Simulation summary

## monoclinic lanthanum ruthenium silicide (LaRuSi2) (P2_1/m)
PET-MAD-S 1.6 (machine-learned potential) results
conventional cell volume (Z = 2): 152.5 Å³

## orthorhombic magnesium osmium hydride (Mg3OsH6) (Cmc2_1)
r²SCAN results
conventional cell volume: 414.8 Å³
number of atoms in the cell: 40
volume per atom: 10.37 Å³

## BaZrSb2 (I-42d)
HSE06+D3 results
conventional cell volume: 555.7 Å³
number of formula units Z: 4

## orthorhombic yttrium manganese ruthenium germanide (YMnRuGe2) (F222)
HSE06 results
conventional cell volume: 352.0 Å³
number of atoms in the cell: 20

## tetragonal Al3AsSb2 (I-4m2)
r²SCAN results
conventional cell volume: 326.5 Å³
number of atoms in the cell: 12

## monoclinic silver cadmium gallium selenide (AgCd2GaSe4) (Cm)
r²SCAN results
conventional cell volume: 431.2 Å³
number of formula units Z: 2

## trigonal hafnium tantalum gold nitride (HfTaAuN) (P-3m1)
r²SCAN results
conventional cell volume (8 atoms): 121.5 Å³

## Y3ScHf4Ag4 (Cm)
r²SCAN results
conventional cell volume: 542.6 Å³
number of atoms in the cell: 24
volume per atom: 22.61 Å³

## cubic strontium calcium ruthenium hydride (SrCaRuH6) (F-43m)
HSE06 results
conventional cell volume (Z = 4): 404.6 Å³

## orthorhombic Ag2Sr2SeTeF2 (Cmm2)
HSE06 results
conventional cell volume: 1040 Å³
number of formula units Z: 6

## hexagonal Fe-Pd compound FePd5 (P-62m)
r²SCAN results
conventional cell volume (6 atoms): 87.58 Å³

## monoclinic nickel oxide (Ni7O8) (P2_1/m)
r2SCAN+U results
conventional cell volume: 283.5 Å³
number of formula units Z: 2
volume per atom: 9.450 Å³